Calculated properties

HSE06+SOC run on Ag2CdSiSe4 [I-42m], electrons finished: Seebeck coefficient at 300 K (doping 1e+18 per cm³) = -250 μV/K, Seebeck coefficient at 300 K (doping 1e+19 per cm³) = -91 μV/K, Seebeck coefficient at 300 K (doping 1e+20 per cm³) = -25 μV/K
r2SCAN+SOC run on antiperovskite Ca3BiN [Pm-3m], holes (remark: The undoped crystal's own electrons and holes change the coefficient by 10 μV/K or more up to 10¹⁸ per cm³ at 600 K and up to 10¹⁹ at 900 K, and the second set's often at heavier doping and lower temperature too. Those values hang on the gap, and on giving electrons and holes the same relaxation time. r2SCAN usually makes a gap too narrow. HSE06 gives these bands a gap of 0.63 eV) finished: Seebeck coefficient at 300 K (doping 1e+18 per cm³) = 305 μV/K, Seebeck coefficient at 300 K (doping 1e+19 per cm³) = 132 μV/K, Seebeck coefficient at 300 K (doping 1e+20 per cm³) = 41 μV/K
HSE06+SOC run on BiOS [I4/mmm], electron transport finished: Seebeck coefficient at 300 K (doping 1e+18 per cm³) = -398 μV/K, Seebeck coefficient at 300 K (doping 1e+19 per cm³) = -205 μV/K, Seebeck coefficient at 300 K (doping 1e+20 per cm³) = -58 μV/K
HSE06+SOC run on BeSnN2 [Pna21], electron transport finished: Seebeck coefficient at 300 K (doping 1e+18 per cm³) = -318 μV/K, Seebeck coefficient at 300 K (doping 1e+19 per cm³) = -140 μV/K, Seebeck coefficient at 300 K (doping 1e+20 per cm³) = -38 μV/K
r2SCAN+SOC run on AgTeSe3 [C2/m], electron transport (remark: The undoped crystal's own electrons and holes change the coefficient by 10 μV/K or more up to 10²⁰ per cm³ at 300 K, up to 10²⁰ at 600 K and up to 10²⁰ at 900 K, and the second set's often at heavier doping and lower temperature too. Those values hang on the overlap, and on giving electrons and holes the same relaxation time. r2SCAN can close a real gap. HSE06 gives these bands a gap of 0.16 eV) finished: Seebeck coefficient at 300 K (doping 1e+18 per cm³) = -17 μV/K, Seebeck coefficient at 300 K (doping 1e+19 per cm³) = -24 μV/K, Seebeck coefficient at 300 K (doping 1e+20 per cm³) = -68 μV/K, Seebeck coefficient at 300 K (doping 1e+21 per cm³) = -20 μV/K
HSE06+SOC run on Rb2Se3 [Cmc21], electrons finished: Seebeck coefficient at 300 K (doping 1e+18 per cm³) = -464 μV/K, Seebeck coefficient at 300 K (doping 1e+19 per cm³) = -269 μV/K, Seebeck coefficient at 300 K (doping 1e+20 per cm³) = -104 μV/K, Seebeck coefficient at 300 K (doping 1e+21 per cm³) = -18 μV/K
r2SCAN+SOC run on beta-sodium aluminate, electron transport finished: Seebeck coefficient at 300 K (doping 1e+18 per cm³) = -387 μV/K, Seebeck coefficient at 300 K (doping 1e+19 per cm³) = -198 μV/K, Seebeck coefficient at 300 K (doping 1e+20 per cm³) = -61 μV/K
HSE06+SOC run on zinc telluride [P6422], hole transport finished: Seebeck coefficient at 300 K (doping 1e+18 per cm³) = 440 μV/K, Seebeck coefficient at 300 K (doping 1e+19 per cm³) = 243 μV/K, Seebeck coefficient at 300 K (doping 1e+20 per cm³) = 76 μV/K
r2SCAN+SOC run on LaNb3O9 [P21/m], holes (remark: The holes are so heavy that they may hop rather than move in bands, which the calculation assumes) finished: Seebeck coefficient at 300 K (doping 1e+18 per cm³) = 772 μV/K, Seebeck coefficient at 300 K (doping 1e+19 per cm³) = 574 μV/K, Seebeck coefficient at 300 K (doping 1e+20 per cm³) = 375 μV/K
r2SCAN+SOC run on monoclinic zirconia, electron transport finished: Seebeck coefficient at 300 K (doping 1e+18 per cm³) = -618 μV/K, Seebeck coefficient at 300 K (doping 1e+19 per cm³) = -420 μV/K, Seebeck coefficient at 300 K (doping 1e+20 per cm³) = -228 μV/K, Seebeck coefficient at 300 K (doping 1e+21 per cm³) = -76 μV/K
r2SCAN+SOC run on chalcopyrite MgSnAs2 [I-42d], electrons finished: Seebeck coefficient at 300 K (doping 1e+18 per cm³) = -202 μV/K, Seebeck coefficient at 300 K (doping 1e+19 per cm³) = -67 μV/K, Seebeck coefficient at 300 K (doping 1e+20 per cm³) = -36 μV/K
HSE06+SOC run on FeOCl-type titanium nitride bromide, hole transport finished: Seebeck coefficient at 300 K (doping 1e+18 per cm³) = 476 μV/K, Seebeck coefficient at 300 K (doping 1e+19 per cm³) = 278 μV/K, Seebeck coefficient at 300 K (doping 1e+20 per cm³) = 91 μV/K, Seebeck coefficient at 300 K (doping 1e+21 per cm³) = 26 μV/K
HSE06+SOC run on wurtzite aluminum antimonide [P63mc], hole transport finished: Seebeck coefficient at 300 K (doping 1e+18 per cm³) = 350 μV/K, Seebeck coefficient at 300 K (doping 1e+19 per cm³) = 177 μV/K, Seebeck coefficient at 300 K (doping 1e+20 per cm³) = 83 μV/K
r2SCAN+SOC run on M-type LuTaO4 [C2/c], holes finished: Seebeck coefficient at 300 K (doping 1e+18 per cm³) = 650 μV/K, Seebeck coefficient at 300 K (doping 1e+19 per cm³) = 452 μV/K, Seebeck coefficient at 300 K (doping 1e+20 per cm³) = 259 μV/K, Seebeck coefficient at 300 K (doping 1e+21 per cm³) = 98 μV/K
r2SCAN+SOC run on HfCu2P2 [P-3m1], hole transport (remark: The undoped crystal's own electrons and holes change the coefficient by 10 μV/K or more up to 10²¹ per cm³ at 300 K, up to 10²¹ at 600 K and up to 10²¹ at 900 K, and the second set's often at heavier doping and lower temperature too. Those values, of which some even have their sign reversed, hang on the overlap, and on giving electrons and holes the same relaxation time. r2SCAN can close a real gap) finished: Seebeck coefficient at 300 K (doping 1e+18 per cm³) = -3 μV/K, Seebeck coefficient at 300 K (doping 1e+19 per cm³) = -3 μV/K, Seebeck coefficient at 300 K (doping 1e+20 per cm³) = -3 μV/K, Seebeck coefficient at 300 K (doping 1e+21 per cm³) = 4 μV/K
HSE06+SOC run on HfIr3B4 [P63/m], hole transport finished: Seebeck coefficient at 300 K (doping 1e+18 per cm³) = 8 μV/K, Seebeck coefficient at 300 K (doping 1e+19 per cm³) = 8 μV/K, Seebeck coefficient at 300 K (doping 1e+20 per cm³) = 8 μV/K, Seebeck coefficient at 300 K (doping 1e+21 per cm³) = 1 μV/K